Computed values

## SrCuScSe3 (P21/m)
DFT (r2SCAN) results
strongest IR peak position: 176 cm^-1
IIR of the strongest band: 727 km/mol
sum of infrared (IR) band intensities: 1948 km/mol
maximum polar-mode LO frequency ωLO: 283 cm^-1

## Ca3In2P4 (Pnnm)
DFT (r2SCAN) results
strongest IR peak position: 252 cm^-1
IIR of the strongest band: 1087 km/mol
sum of infrared (IR) band intensities: 5164 km/mol
maximum polar-mode LO frequency ωLO: 348 cm^-1

## BaTh(PO4)2 (C2/c)
DFT (r2SCAN) results
strongest IR peak position: 999 cm^-1
IIR of the strongest band: 1848 km/mol
sum of infrared (IR) band intensities: 8748 km/mol
maximum polar-mode LO frequency ωLO: 1148 cm^-1

## BaMoOF4 (Pbcm)
r²SCAN+U and HSE06 results
strongest IR peak position: 651 cm^-1
IIR of the strongest band: 724 km/mol
sum of infrared (IR) band intensities: 2673 km/mol
maximum polar-mode LO frequency ωLO: 701 cm^-1

## In5S5Cl (P21/m)
DFT (r2SCAN) results
strongest IR peak position: 195 cm^-1
IIR of the strongest band: 808 km/mol
sum of infrared (IR) band intensities: 4452 km/mol
maximum polar-mode LO frequency ωLO: 333 cm^-1

## Ni3O4 (Cmmm)
PBEsol+U results
strongest IR peak position: 547 cm^-1
IIR of the strongest band: 1207 km/mol
sum of infrared (IR) band intensities: 3017 km/mol
maximum polar-mode LO frequency ωLO: 659 cm^-1

## Cu2BeGeS4 (I-42m)
DFT (r2SCAN) results
strongest IR peak position: 459 cm^-1
IIR of the strongest band: 1228 km/mol
sum of infrared (IR) band intensities: 2534 km/mol
maximum polar-mode LO frequency ωLO: 561 cm^-1

## Ba2Bi2O2Te3 (C2/m)
r²SCAN+rVV10 and r²SCAN results
strongest IR peak position: 468 cm^-1
IIR of the strongest band: 1917 km/mol
sum of infrared (IR) band intensities: 5528 km/mol
maximum polar-mode LO frequency ωLO: 532 cm^-1

## Al2S3 (I41/amd)
DFT (r2SCAN) results
strongest IR peak position: 345 cm^-1
IIR of the strongest band: 753 km/mol
sum of infrared (IR) band intensities: 3186 km/mol
maximum polar-mode LO frequency ωLO: 508 cm^-1

## Ba2Sc2O5 (C2/c)
DFT (r2SCAN) results
strongest IR peak position: 541 cm^-1
IIR of the strongest band: 1618 km/mol
sum of infrared (IR) band intensities: 7561 km/mol
maximum polar-mode LO frequency ωLO: 780 cm^-1

## NiMn2O8 (P-3)
r²SCAN+U+rVV10 and HSE06 results
strongest IR peak position: 921 cm^-1
IIR of the strongest band: 3224 km/mol
sum of infrared (IR) band intensities: 4692 km/mol
maximum polar-mode LO frequency ωLO: 1068 cm^-1

## CoSn2O5 (Cmcm)
r²SCAN+U and PBEsol+U results
strongest IR peak position: 392 cm^-1
IIR of the strongest band: 1109 km/mol
sum of infrared (IR) band intensities: 5184 km/mol
maximum polar-mode LO frequency ωLO: 734 cm^-1

## KNdSiS4 (P21)
r²SCAN+rVV10 and r²SCAN results
strongest IR peak position: 567 cm^-1
IIR of the strongest band: 503 km/mol
sum of infrared (IR) band intensities: 2224 km/mol
maximum polar-mode LO frequency ωLO: 596 cm^-1

## SnGe2O4 (P42/mbc)
DFT (r2SCAN) results
strongest IR peak position: 482 cm^-1
IIR of the strongest band: 1977 km/mol
sum of infrared (IR) band intensities: 5863 km/mol
maximum polar-mode LO frequency ωLO: 628 cm^-1

## GeVO4 (I41md)
r²SCAN+U and HSE06 results
strongest IR peak position: 236 cm^-1
IIR of the strongest band: 3862 km/mol
sum of infrared (IR) band intensities: 9360 km/mol
maximum polar-mode LO frequency ωLO: 844 cm^-1

## KCeSiS4 (P21)
r²SCAN+rVV10 and HSE06 results
strongest IR peak position: 560 cm^-1
IIR of the strongest band: 531 km/mol
sum of infrared (IR) band intensities: 2395 km/mol
maximum polar-mode LO frequency ωLO: 593 cm^-1

## Zn3Al2Te6 (R3)
r²SCAN+rVV10 and r²SCAN results
strongest IR peak position: 296 cm^-1
IIR of the strongest band: 882 km/mol
sum of infrared (IR) band intensities: 2268 km/mol
maximum polar-mode LO frequency ωLO: 324 cm^-1

## BaLaCuS3 (Pnma)
DFT (r2SCAN) results
strongest IR peak position: 183 cm^-1
IIR of the strongest band: 658 km/mol
sum of infrared (IR) band intensities: 2299 km/mol
maximum polar-mode LO frequency ωLO: 294 cm^-1

## Mg2Sn3O8 (P63mc)
DFT (r2SCAN) results
strongest IR peak position: 446 cm^-1
IIR of the strongest band: 2864 km/mol
sum of infrared (IR) band intensities: 7897 km/mol
maximum polar-mode LO frequency ωLO: 683 cm^-1

## BaMg2FeH8 (P-3m1)
DFT (r2SCAN) results
strongest IR peak position: 707 cm^-1
IIR of the strongest band: 3764 km/mol
sum of infrared (IR) band intensities: 11326 km/mol
maximum polar-mode LO frequency ωLO: 1837 cm^-1

## cubic NaClO3
DFT (r2SCAN) results
strongest IR peak position: 970 cm^-1
IIR of the strongest band: 839 km/mol
sum of infrared (IR) band intensities: 1577 km/mol
maximum polar-mode LO frequency ωLO: 1036 cm^-1

## Ba2YFe3O8 (P4/mmm)
r²SCAN+U and HSE06 results
strongest IR peak position: 294 cm^-1
IIR of the strongest band: 4455 km/mol
sum of infrared (IR) band intensities: 12985 km/mol
maximum polar-mode LO frequency ωLO: 690 cm^-1

## InSbS (Cm)
r²SCAN+rVV10 and r²SCAN results
strongest IR peak position: 230 cm^-1
IIR of the strongest band: 235 km/mol
sum of infrared (IR) band intensities: 1055 km/mol
maximum polar-mode LO frequency ωLO: 322 cm^-1

## PdGeTeO6 (P-31c)
r²SCAN and HSE06 results
strongest IR peak position: 545 cm^-1
IIR of the strongest band: 2343 km/mol
sum of infrared (IR) band intensities: 6086 km/mol
maximum polar-mode LO frequency ωLO: 732 cm^-1

## Be2TeSe (P-4m2)
DFT (r2SCAN) results
strongest IR peak position: 481 cm^-1
IIR of the strongest band: 815 km/mol
sum of infrared (IR) band intensities: 1730 km/mol
maximum polar-mode LO frequency ωLO: 530 cm^-1

## Cs3Lu2Cl9 (R-3c)
r²SCAN+rVV10 and r²SCAN results
strongest IR peak position: 271 cm^-1
IIR of the strongest band: 492 km/mol
sum of infrared (IR) band intensities: 1578 km/mol
maximum polar-mode LO frequency ωLO: 298 cm^-1

## SrMgCr(PO4)2 (P-1)
r²SCAN+U and HSE06 results
strongest IR peak position: 1000 cm^-1
IIR of the strongest band: 921 km/mol
sum of infrared (IR) band intensities: 8228 km/mol
maximum polar-mode LO frequency ωLO: 1175 cm^-1

## Sr2BiAuO6 (C2/m)
DFT (r2SCAN) results
strongest IR peak position: 603 cm^-1
IIR of the strongest band: 1280 km/mol
sum of infrared (IR) band intensities: 6168 km/mol
maximum polar-mode LO frequency ωLO: 692 cm^-1

## CsReOF6 (P21/c)
DFT (r2SCAN) results
strongest IR peak position: 591 cm^-1
IIR of the strongest band: 400 km/mol
sum of infrared (IR) band intensities: 1741 km/mol
maximum polar-mode LO frequency ωLO: 1052 cm^-1

## Sr2CrN3 (P-1)
DFT (r2SCAN) results
strongest IR peak position: 768 cm^-1
IIR of the strongest band: 1807 km/mol
sum of infrared (IR) band intensities: 5306 km/mol
maximum polar-mode LO frequency ωLO: 900 cm^-1

## ZrP2S7 (Fddd)
r²SCAN+rVV10 and r²SCAN results
strongest IR peak position: 484 cm^-1
IIR of the strongest band: 704 km/mol
sum of infrared (IR) band intensities: 3379 km/mol
maximum polar-mode LO frequency ωLO: 640 cm^-1

## Sc2(TeO3)3 (P21/c)
DFT (r2SCAN) results
strongest IR peak position: 633 cm^-1
IIR of the strongest band: 1790 km/mol
sum of infrared (IR) band intensities: 12771 km/mol
maximum polar-mode LO frequency ωLO: 836 cm^-1